{"formula": "Ti2Nb4Zn3C3", "sg": "C2/c", "xc": "DFT-r2SCAN", "plasma frequency [eV]": 2.36, "rms Fermi velocity [×10⁵ m/s]": 2.29, "resistivity times mean free path [×10⁻¹⁶ Ω m²]": 22.1, "lowest plasma frequency [eV]": 2.20, "highest plasma frequency [eV]": 2.58, "resistivity times mean free path along best axis [×10⁻¹⁶ Ω m²]": 17.6}
{"formula": "Al2Ir3Mo", "sg": "P4/mmm", "xc": "DFT-r2SCAN", "energy of formation [eV per atom]": -0.8}
{"formula": "Bi3Te2Se", "sg": "P-3m1", "xc": "r2SCAN+rVV10", "nearest neighbours (Bi–Se) [Å]": 2.89, "nearest neighbours (Bi–Bi) [Å]": 3.03, "nearest neighbours (Bi–Te) [Å]": 3.07}
{"formula": "SnAsSe4", "sg": "C2/m", "xc": "r2SCAN+rVV10", "field gradient Vzz (Sn) [×10²¹ V/m²]": 2.76, "field gradient's asymmetry (Sn)": 0.14, "field gradient Vzz (As) [×10²¹ V/m²]": 1.44, "field gradient's asymmetry (As)": 0.17, "quadrupole coupling size (As) [MHz]": 10.8, "highest NQR line (As) [MHz]": 5.43}
{"formula": "PtRb2C2", "sg": "P-3m1", "case": "CB electrons", "xc": "r2SCAN + spin-orbit coupling", "remark": "The undoped crystal's own electrons and holes change the coefficient by 10 μV/K or more up to 10¹⁹ per cm³ at 900 K, and the second set's often at heavier doping and lower temperature too. Those values hang on the gap, and on giving electrons and holes the same relaxation time. r2SCAN usually makes a gap too narrow. HSE06 gives these bands a gap of 1.49 eV", "Seebeck coefficient at 900 K (doping 1e+18 per cm³) [μV/K]": -287, "Seebeck coefficient at 900 K (doping 1e+19 per cm³) [μV/K]": -438, "Seebeck coefficient at 900 K (doping 1e+20 per cm³) [μV/K]": -256, "Seebeck coefficient at 900 K (doping 1e+21 per cm³) [μV/K]": -90}
{"formula": "Fe13Si2", "sg": "P-1", "xc": "DFT-r2SCAN", "magnetisation [T]": 2.19, "spin polarisation at Fermi level [%]": -30}
{"formula": "Mg2Ti3O8", "sg": "P63mc", "xc": "HSE06, on the structure from r2SCAN", "electronic permittivity in HSE06": 4.19}
{"formula": "Tl4O3", "sg": "P2_1/m", "xc": "DFT-r2SCAN", "r2SCAN gap without the coupling [eV]": 0.95}